Computed values

copper manganese arsenide in Pnma, No. 62, (001) slab, terminated by Mn over As by r2SCAN meta-GGA => surface energy 0.96 J/m²
AuNa4Tl in Fmmm, No. 69, (010) slab, terminated by half a plane of Na2Tl2 over 3 Na by r2SCAN meta-GGA => surface energy 0.50 J/m²
Al4Pu in Imma, No. 74, (100) slab, 4.4 Å film by r²SCAN+SOC (remark: not the ground state; doubtful: it includes the strain energy of another functional's geometry) => surface energy 1.28 J/m²
calcium metatantalate in Pbcn, No. 60, (311) slab by r2SCAN meta-GGA => surface energy 1.08 J/m²
Cl2Cs2PdRb2Te2 in Pbam, No. 55, (201) slab by r²SCAN+rVV10 => surface energy 0.37 J/m²
Rb4O in I4/mmm, (213) surface by r²SCAN+rVV10 => surface energy 0.16 J/m²
Nb2CuSi2 in Immm, (121) surface by r2SCAN meta-GGA => surface energy 1.76 J/m²
CaScAsF2 in P3m1, (01-12) surface by r2SCAN meta-GGA => surface energy 0.64 J/m²